{"formula": "CaMoO3", "sg": "Pnma", "xc": "r²SCAN", "cell volume [Å³]": 236.6, "number of atoms in the cell": 20}
{"formula": "NbPtTa", "sg": "Fmmm", "xc": "GGA-PBEsol", "cell volume [Å³]": 415.8, "number of formula units Z": 8, "volume per atom [Å³]": 17.32}
{"formula": "C3SiVW", "sg": "P3m1", "xc": "GGA-PBEsol", "cell volume [Å³]": 68.25, "number of formula units Z": 1}
{"formula": "CsFe12Si16O48", "sg": "P2", "xc": "r²SCAN+U+rVV10", "cell volume (Z = 1) [Å³]": 985.6}
{"formula": "O12RhRuSr8", "sg": "R-3", "xc": "MACE-MPA-0 (machine-learned potential)", "cell volume (hexagonal axes) [Å³]": 1003, "number of formula units Z": 3}
{"formula": "CdHg2S8Zn5", "sg": "Pm", "xc": "PET-OMat-S (machine-learned potential)", "cell volume [Å³]": 359.6, "number of formula units Z": 1}
{"formula": "LaAgSb2", "sg": "P4/nmm", "xc": "HSEsol", "cell volume (Z = 2) [Å³]": 205.3}
{"formula": "Bi2O7Sr2", "sg": "Imma", "xc": "GGA-PBEsol", "cell volume (44 atoms) [Å³]": 663.2}